{"formula": "ScTaNi2Al2", "sg": "C2/m", "xc": "r²SCAN", "density [g/cm³]": 7.55, "cohesive energy [eV/atom]": 5.27, "states at Fermi level [per eV per atom]": 0.656}